[BEEF-vdW] cubic Ca3ZnO (space group Pm-3m, No. 221): atomic volume = 23.1 Å^3/atom